Calculated properties

We ran r2SCAN+rVV10 on orthorhombic InF [Pbcm, #57] and found that its energy above the ground-state hull is 36 meV per atom, its cohesion energy is 3.62 eV per atom and its D_calc is 5.92 g/cm^3.
We ran DFT-r2SCAN on CdZnS2 [P3m1] and found that its energy above the ground-state hull is 36 meV per atom, its cohesion energy is 2.97 eV per atom and its D_calc is 4.49 g/cm^3.
As measured, MnPO4 (Pnma) has a density of 3.4 g/cm³ (purpurite). We ran r2SCAN+U on purpurite (MnPO4) and found that its energy above the ground-state hull is 5 meV per atom and its D_calc is 3.76 g/cm^3.
When LaAgSeS [R-3m] is calculated with r2SCAN+rVV10, the energy above the ground-state hull is 41 meV per atom, the cohesion energy is 4.85 eV per atom and the D_calc is 5.90 g/cm^3.
Measurements on Cu2ZnSiSe4 (Pmn21) find a density of 5.242 g/cm³ (wurtz-stannite, 300 K, X-ray). We ran DFT-r2SCAN on wurtzite-stannite Cu2ZnSiSe4 and found that its energy above the ground-state hull is 4 meV per atom, its cohesion energy is 3.49 eV per atom and its D_calc is 5.27 g/cm^3.
We ran DFT-r2SCAN on triclinic NaAuF5 [P-1, #2] and found that its energy above the ground-state hull is 23 meV per atom, its cohesion energy is 3.00 eV per atom, its D_calc is 5.23 g/cm^3 and its formation energy E_f calculated with spin–orbit coupling (SOC) is -1.756 eV per atom.
When orthorhombic LaCuSnS3 [Pnma, #62] is calculated with DFT-r2SCAN, the energy above the ground-state hull is 48 meV per atom, the cohesion energy is 4.58 eV per atom, the D_calc is 5.19 g/cm^3 and the formation energy E_f calculated with spin–orbit coupling (SOC) is -1.251 eV per atom.
We ran DFT-r2SCAN on tetragonal K2CoH5 [P4/mmm, #123] and found that its energy above the ground-state hull is 52 meV per atom, its cohesion energy is 2.48 eV per atom and its D_calc is 2.10 g/cm^3.
We ran DFT-r2SCAN on cubic CoInCr4Se8 [F-43m, #216] and found that its energy above the ground-state hull is 6 meV per atom, its cohesion energy is 3.69 eV per atom and its D_calc is 5.57 g/cm^3.
When monoclinic Na3CrO4 [P21, #4] is calculated with r2SCAN+U, the energy above the ground-state hull is 0.0 meV per atom and the D_calc is 2.63 g/cm^3.
When monoclinic AgIrF6 [C2/m, #12] is calculated with DFT-r2SCAN, the energy above the ground-state hull is 12 meV per atom, the cohesion energy is 3.50 eV per atom, the D_calc is 5.72 g/cm^3 and the formation energy E_f calculated with spin–orbit coupling (SOC) is -1.620 eV per atom.
When monoclinic YMnCrO5 [P21/c, #14] is calculated with r2SCAN+U, the energy above the ground-state hull is 32 meV per atom and the D_calc is 5.21 g/cm^3.
We ran r2SCAN+U on ZnTiV(PO4)3 [Cc] and found that its energy above the ground-state hull is 16 meV per atom and its D_calc is 3.43 g/cm^3.
We ran r2SCAN+rVV10 on KCdBr2F [P21/m] and found that its energy above the ground-state hull is 34 meV per atom, its cohesion energy is 3.07 eV per atom and its D_calc is 4.03 g/cm^3.
When double perovskite LiLa2IrO6 is calculated with DFT-r2SCAN, the energy above the ground-state hull is 0.0 meV per atom, the cohesion energy is 5.94 eV per atom, the D_calc is 7.72 g/cm^3, the formation energy E_f calculated with spin–orbit coupling (SOC) is -2.595 eV per atom and the spin-orbit-corrected cohesive energy E_coh is 5.87 eV per atom.
We ran r2SCAN+rVV10 on C10H8O2 [P21] and found that its energy above the ground-state hull is 183 meV per atom, its cohesion energy is 5.28 eV per atom and its D_calc is 1.48 g/cm^3.
When orthorhombic Fe4Te3Se [Cmm2, #35] is calculated with r2SCAN+rVV10, the energy above the ground-state hull is 1 meV per atom, the cohesion energy is 3.91 eV per atom, the D_calc is 5.91 g/cm^3 and the formation energy E_f calculated with spin–orbit coupling (SOC) is -0.165 eV per atom.
When tetragonal Sr2CaWO6 [I4/m, #87] is calculated with DFT-r2SCAN, the energy above the ground-state hull is 17 meV per atom, the cohesion energy is 6.11 eV per atom, the D_calc is 5.94 g/cm^3 and the formation energy E_f calculated with spin–orbit coupling (SOC) is -3.036 eV per atom.
Measurements on Na3BeAlSi2O8 (P21212) find a density of 2.4 g/cm³ (orthorhombic, single crystal, measured density). When orthorhombic Na3BeAlSi2O8 [P21212, #18] is calculated with DFT-r2SCAN, the energy above the ground-state hull is 0.0 meV per atom, the cohesion energy is 5.67 eV per atom and the D_calc is 2.69 g/cm^3.
When monoclinic Bi4V2O11 [C2, #5] is calculated with DFT-r2SCAN, the energy above the ground-state hull is 33 meV per atom, the cohesion energy is 4.78 eV per atom, the D_calc is 7.88 g/cm^3 and the formation energy E_f calculated with spin–orbit coupling (SOC) is -1.741 eV per atom.
We ran r2SCAN+rVV10 on trigonal CaInPuCl6 [P-31c, #163] and found that its energy above the ground-state hull is 61 meV per atom, its cohesion energy is 4.05 eV per atom, its D_calc is 3.57 g/cm^3 and its formation energy E_f calculated with spin–orbit coupling (SOC) is -2.206 eV per atom.
We ran r2SCAN+rVV10 on Ni3P2Se8 [P-3m1] and found that its energy above the ground-state hull is 121 meV per atom, its cohesion energy is 3.52 eV per atom and its D_calc is 4.69 g/cm^3.
We ran r2SCAN+rVV10 on triclinic P2Se7 [P-1, #2] and found that its energy above the ground-state hull is 0.0 meV per atom, its cohesion energy is 2.93 eV per atom and its D_calc is 4.17 g/cm^3.
Measurements on SiO2 (hexagonal) find a density of 2650 kg/m³ (298 K). Measurements on SiO2 (phase not stated) find a cohesive energy of 6.4428 eV per atom (enthalpy of atomisation at 298 K). We ran DFT-r2SCAN on CDO-type zeolite SiO2 [Cmcm, #63] and found that its energy above the ground-state hull is 36 meV per atom, its cohesion energy is 6.43 eV per atom and its D_calc is 1.81 g/cm^3.